DFT results

crystal; symmetry; case; method; remark; result
cotunnite HfO2; Pnma; at 300 K; DFT (r2SCAN); -; "cubic forces at classical thermal displacements percent of harmonic 10; four phonon percent of heat carrying phonons scattering 10; tunnelling percent of conductivity 6"
magnesium hexafluorogermanate (MgGeF6); R-3; electrons as charge carriers; r²SCAN + SOC; -; "Seebeck coefficient at 600 K (doping 1e+18 per cm³) -529 μV/K; Seebeck coefficient at 600 K (doping 1e+19 per cm³) -332 μV/K; Seebeck coefficient at 600 K (doping 1e+20 per cm³) -151 μV/K; Seebeck coefficient at 600 K (doping 1e+21 per cm³) -41 μV/K"
rocksalt niobium monocarbide; Fm-3m; -; DFT-PBEsol; -; "logarithmic mean energy of the phonons that couple 28.8 meV; London penetration depth without defects 35 nm; coherence length without defects 54 nm; spread of the superconducting gap over the Fermi surface 28 %; product of λ and the phonons' mean square energy 1312 meV²"
2H-MoSe2; P63/mmc; Mo on Se's site, in the growth that favours it most; r²SCAN+rVV10 with HSE06 band edges; -; "formation energy with Fermi level at valence band top (charge +2) 3.53 eV; formation energy with Fermi level at valence band top (charge +1) 3.33 eV; formation energy with Fermi level at valence band top (charge 0) 3.63 eV; formation energy with Fermi level at valence band top (charge -2) 7.01 eV"
defect chalcopyrite zinc gallium telluride; I-4; -; r²SCAN+rVV10; -; "field gradient Vzz (Zn) 0.104 ×10²¹ V/m²; field gradient's asymmetry (Zn) 0.00; quadrupole coupling size (Zn) 0.308 MHz; highest NQR line (Zn) 0.092 MHz; field gradient Vzz (Te) -29.8 ×10²¹ V/m²; field gradient's asymmetry (Te) 0.55"
Ce2CoRu3; R-3m; -; DFT (r2SCAN); -; "unscreened plasma energy of free electrons 3.13 eV; least unscreened plasma energy over polarisations 3.06 eV; lowest plasmon 11.45 eV; plasmonic quality −ε1/ε2 at 633 nm 0.19; sunlight absorbed by an opaque piece 33 %; daylight through a 10 nm film 12 %"
melt-quenched amorphous 45.5HfO2·34.7ZrO2·12.6La2O3·7.2Al2O3; -; -; r²SCAN+rVV10; a learned potential made the glass; "harmonic heat capacity (100 K) 0.146 J/(g K); harmonic heat capacity (150 K) 0.218 J/(g K); harmonic heat capacity (200 K) 0.275 J/(g K); harmonic heat capacity (250 K) 0.316 J/(g K); harmonic heat capacity (300 K) 0.346 J/(g K); harmonic heat capacity (400 K) 0.384 J/(g K)"
Pb2ZrTiO6(110) [I4mm] [perovskite (100)] on a Sr3As4(110) [Fdd2] substrate; -; -; r²SCAN+rVV10; -; "work of separation 1.14 J/m²; shortest distance across 2.43 Å; interface dipole -0.260 eV"
YAg5S4; Immm; -; DFT (r2SCAN); -; "mean Bader charge (Ag) 0.41 e; mean Bader charge (Y) 2.04 e; mean Bader charge (S) -1.02 e"
Ba2Ga3Al4Ge; P-4m2; -; PET-MAD-S 1.6 (machine-learned potential); -; "shear modulus (Hill average) 32.95 GPa; Young's modulus (Hill average) 81.64 GPa; elastic constant C11 80.64 GPa; elastic constant C12 38.62 GPa; elastic constant C13 34.25 GPa; elastic constant C33 94.28 GPa"
CuMg2AlSe4; I-42m; Cu on Mg's site; DD-RSH-CAM; -; "transition level above valence band (+1/0) 1.02 eV; transition level below conduction band (+1/0) 2.67 eV; transition level above valence band (0/-1) 2.03 eV; transition level below conduction band (0/-1) 1.66 eV"
AsBaMnO6; P312; at 300 K; r²SCAN+U; "metallic, and in good metals electrons carry most of the heat; the lattice part leaves out scattering by electrons, so may be too high"; "lattice thermal conductivity within one 100 nm grain (a) 4.1 W/(m K); lattice thermal conductivity within one 100 nm grain (b) 4.1 W/(m K); lattice thermal conductivity within one 100 nm grain (c) 2.1 W/(m K)"
C18H22N2O4; P-1; -; r²SCAN+rVV10; -; distance to the next valence band 0.01 eV
Ce2Se5Zr; Pnma; -; DFT (r2SCAN); -; "mean Bader basin volume (Ce) 20.5 Å³; mean Bader basin volume (Zr) 13.7 Å³; mean Bader basin volume (Se) 28.9 Å³"
Pd2TaV; P4mm; -; PET-MAD-S 1.6 (machine-learned potential); -; "shear modulus (Hill average) 54.90 GPa; Young's modulus (Hill average) 150.2 GPa; elastic constant C11 228.9 GPa; elastic constant C12 195.1 GPa; elastic constant C13 162.0 GPa; elastic constant C33 219.8 GPa"
MgO5Sn2; Cmcm; -; DFT (r2SCAN); -; "electron Frohlich coupling 1.37; electron polaron binding 98 meV; electron polaron mass 0.38 m_e; hole Frohlich coupling 3.82; hole polaron binding 289 meV; mean longitudinal polar phonon 71 meV"
Si in place of Ga or In at the interface of TiN(001) on In0.5Ga0.5As(001); -; 1.44×10¹⁴ per cm²; hybrid DFT (HSE06); "a nearly equal site gives another shift; the Fermi level reaches a band edge; an idealized interface; the same calculation in r2SCAN failed its lab check on Si and Ge"; "electron barrier -0.24 eV; hole barrier 0.87 eV"
Cu2ZnSnS2Se2; P1; P1 order with 67% unlike pairs; optB88-vdW; doubtful: the gap is so narrow that the bands may be crossed or inverted; theoretical band gap 0.05 eV
Bi2Hf2NiRu; I-42d; -; LC-ωPBE; -; "elastic constant C33 276.4 GPa; elastic constant C44 82.24 GPa; Poisson's ratio (Hill average) 0.277; longitudinal speed of sound in a polycrystal 4.594 km/s; transverse speed of sound in a polycrystal 2.551 km/s; elastic Debye temperature 311.6 K"
C12H9BrO; Cc; -; r²SCAN+rVV10; -; mean electron mass 2.20 m_e
Gd2Mn2O7; C2/m; -3.6% uniaxial strain along [100]; DFT-PBEsol; -; volume 14.4 Å³/atom
CaYMgIn; F-43m; -; DFT (r2SCAN); -; "shear modulus 29.2 GPa; Young's modulus 71.5 GPa; Poisson ratio 0.23; density 4.03 g/cm³; hydrostatic bulk modulus 43.5 GPa; universal anisotropy index 1.8"
InSe4Sn3; P4/mmm; -; r²SCAN+rVV10; -; "reflectance (450 nm) 61 %; reflectance (550 nm) 59 %; reflectance (633 nm) 54 %; reflectance (650 nm) 54 %"
GaPt2Sr2; C2/c; -; DFT (r2SCAN); -; "permittivity at 633 nm (ε1) -1.2; permittivity at 633 nm (ε2) 14"